- Gd4Zr3O12 in P-1: DFT (r2SCAN) directionally averaged linear thermal expansion coefficient αL at 100 K 2.6 ppm/K, directionally averaged linear thermal expansion coefficient αL at 200 K 5.4 ppm/K, directionally averaged linear thermal expansion coefficient αL at room temperature 6.7 ppm/K, directionally averaged linear thermal expansion coefficient αL at 400 K 7.3 ppm/K, directionally averaged linear thermal expansion coefficient αL at 500 K 7.7 ppm/K, directionally averaged linear thermal expansion coefficient αL at 700 K 8.0 ppm/K
- Cr1 Cs1 O8 S2 in C2/m: r2SCAN+U, with HSE06's ε∞ max. Gamma-point phonon frequency (incl. LO/TO splitting) 1278 cm-1
- Bi1 Sc3 Te2 in C2/m: r2SCAN+rVV10 magnetization M 0.00 μB per atom
- CoTi2Te4 in C2/m: RPA@r2SCAN (remark: doubtful: it includes the strain energy of another functional's geometry) E_f -0.58 eV/atom
- Na8Au2Te5Br2Cl28 in P-1: r2SCAN+rVV10 mass density 3.26 g/cm^3, energy relative to competing phases 33 meV per atom, E_coh per atom 2.72 eV/atom
- LiH₂PO₃ (lithium dihydrogen phosphite) in Pna2₁: DFT (r2SCAN) energy spacing of the two uppermost valence bands 0.00 eV
- Y4InSi3 in Pmm2: DFT (r2SCAN) resistivity–mean free path product along the worst axis 65.5 ×10⁻¹⁶ Ω m²
- Br4 Cs2 I2 Th1 in I4/mmm: hybrid DFT (HSE06) calculated bandgap energy 4.48 eV
- K2LiSbO4 in I-4: DFT (r2SCAN) energy above hull (E_hull) 41 meV per atom, E_coh per atom 3.94 eV/atom, mass density 3.47 g/cm^3, formation enthalpy with spin-orbit coupling -1.790 eV/atom
- Ca3 O6 Se1 in P2₁/c: r2SCAN shifted to the HSE06 gap n at 589 nm along the indicatrix axis 24° from the crystallographic c axis 1.86, 589 nm refractive index along an indicatrix axis inclined at 11° to a 1.87, refractive index along the b axis at 589 nm 1.87
- beta-lithium metatitanate, (101) facet, Li₂TiO₃ termination above Li₂TiO₃, from the bulk band edges: DFT (r2SCAN) surface ionisation energy 6.36 eV
- Pt(001)/Sr₂TiO₄(001): r2SCAN+rVV10 with HSE06 band edges n-type Schottky barrier height 1.09 eV
- AlB2-type yttrium diboride, substitutional K impurity at the Y site (K_Y), substituted fraction x = 1/8: DFT (LDA) (remark: doubtful: it includes the strain energy of another functional's geometry) substitutional energy 5.37 eV
- Cl8 Ga2 In1 Pa1 in P2/m: r2SCAN+rVV10 shifted to the HSE06 gap refractive index extrapolated to infinite wavelength 1.97, high-frequency dielectric constant 3.89, index of refraction n for 589 nm light 2.10, Δn(λ → ∞) 0.148, 589 nm birefringence 0.222, energy at which direct absorption first reaches 1 per micrometre 2.47 eV
- Bi₂Ti₂O₇ (bismuth pyrotitanate) in C2/m, mobile electrons: r2SCAN+SOC thermopower S with 1e+18 carriers/cm³ at 600 K -631 μV K⁻¹, thermopower S with 1e+19 carriers/cm³ at 600 K -434 μV K⁻¹, thermopower S with 1e+20 carriers/cm³ at 600 K -249 μV K⁻¹, thermopower S with 1e+21 carriers/cm³ at 600 K -109 μV K⁻¹
- Ag2 Cs2 Hf1 S4 in C222: r2SCANh calculated lowest direct band-gap energy E_dir 3.625 eV
- cinnabar-type mercury(II) telluride: HSE06+SOC intrinsic electrical conductivity in the a direction divided by the relaxation time at 600 K 0.00094 ×10¹⁸ per Ω m s, intrinsic electrical conductivity in the a direction divided by the relaxation time at 900 K 0.033 ×10¹⁸ per Ω m s, undoped electrical conductivity over relaxation time along the c axis at 600 K 0.0015 ×10¹⁸ per Ω m s, undoped electrical conductivity over relaxation time along the c axis at 900 K 0.054 ×10¹⁸ per Ω m s
- Ba2ScAuS6 in Fm-3m: DFT-PBEsol E_f -1.15 eV/atom
- CrCm2SbO7 in Imma: r2SCAN+U Sb quadrupolar coupling magnitude 156 MHz, highest nuclear quadrupole resonance frequency of antimony 46.2 MHz
- Sr₂CoWO₆ (strontium cobalt tungstate) in P1̄: r2SCAN+U EFG tensor eigenvalue Vzz for Sr -2.95 ×10²¹ V/m², electric field gradient asymmetry η at the strontium nucleus 0.52, Sr quadrupolar coupling magnitude 21.8 MHz, highest nuclear quadrupole resonance frequency of strontium 3.55 MHz, EFG tensor eigenvalue Vzz for Co 10.2 ×10²¹ V/m², electric field gradient asymmetry η at the cobalt nucleus 0.18
- As4 Eu3 Ga2 in C2/c: r2SCAN+rVV10 resistivity–mean free path product along the worst axis 871 ×10⁻¹⁶ Ω m², transport spin polarization 100 %
- Ca5 Ge6 Pd6 in Im3̄m: DFT (r2SCAN) Ge quadrupolar coupling magnitude 1.29 MHz, highest nuclear quadrupole resonance frequency of germanium 0.214 MHz
- Zr2SbS in R3m: DFT (r2SCAN) free-carrier plasma frequency 4.57 eV, square root of the mean-square Fermi velocity 5.30 ×10⁵ m/s, ρ0λ product 13.3 ×10⁻¹⁶ Ω m², plasma frequency along the direction where it is lowest 4.54 eV, ωp,max 4.63 eV, ρ0λ along the best axis 12.9 ×10⁻¹⁶ Ω m²
- Ba1 Ca1 P2 Zn1 in Cmc2₁, hole-type charge carriers: r2SCAN+SOC (remark: The undoped crystal's own electrons and holes change the coefficient by 10 μV/K or more up to 10¹⁸ per cm³ at 900 K, and the second set's often at heavier doping and lower temperature too. Those values hang on the gap, and on giving electrons and holes the same relaxation time. r2SCAN usually makes a gap too narrow. HSE06 gives these bands a gap of 1.18 eV) thermopower S with 1e+18 carriers/cm³ at 600 K 612 μV K⁻¹, thermopower S with 1e+19 carriers/cm³ at 600 K 416 μV K⁻¹, thermopower S with 1e+20 carriers/cm³ at 600 K 226 μV K⁻¹, thermopower S with 1e+21 carriers/cm³ at 600 K 75 μV K⁻¹
- Ba1 Cu1 O5 Pr2 in P4/mbm: DFT (r2SCAN) u_rms of Ba along c at 298 K 0.088 Å, u_rms,⊥c(Ba, 298 K) 0.093 Å, u_rms of Pr along c at 298 K 0.070 Å, u_rms,⊥c(Pr, 298 K) 0.061 Å, u_rms of Cu along c at 298 K 0.058 Å, u_rms,⊥c(Cu, 298 K) 0.070 Å
- Ag2 In2 S3 Se1 in C2, vacancy on the In sublattice (V_In): r2SCAN+rVV10 with HSE06 band edges (remark: further charges may be stable) unpaired-electron count n_unp at a net charge of +2 1, unpaired-electron count n_unp at a net charge of +1 0.00, unpaired-electron count n_unp at a net charge of 0 1, unpaired-electron count n_unp at a net charge of -1 0.00
- H6 Na1 Rb2 Rh1 in P3̄m1, at a temperature of 300 K: DFT (r2SCAN) lattice contribution to the thermal conductivity parallel to a 2.6 W m⁻¹ K⁻¹, b-direction phonon thermal conductivity kph 2.6 W m⁻¹ K⁻¹, lattice part of the thermal conductivity along c 4.7 W m⁻¹ K⁻¹
- Hf3NiPd2Ga3 in P-6: DFT (r2SCAN) resistivity–mean free path product along the worst axis 350 ×10⁻¹⁶ Ω m²
- In5 Rh1 U1 in P4/mmm: DFT (r2SCAN) magnetization M 0.00 μB per atom
- Cd1 Se3 Zn2 in Cmc2₁: PET-OMat-S (machine-learned potential) alloy formation enthalpy from the P63mc parent compounds CdSe and ZnSe 3.645 meV per atom
- C2H10Co2F4N2O6P2 in C2/c: r2SCAN+rVV10 intralayer electron effective mass 46 m_0, electron effective mass mn* (density of states) 20 m_0, electron effective density of states (Nc) at room temperature 2.3e+21 cm⁻³, gap to the next-higher conduction band in the same spin channel 0.00 eV, hole effective mass mh* 30 m_0, hole effective mass parallel to the layers 20 m_0
- As4 Ge1 Mg2 Si1 in I4̄2m: DFT (r2SCAN) lowest ω_opt(Γ) (< 0 if imaginary) 77.97 cm-1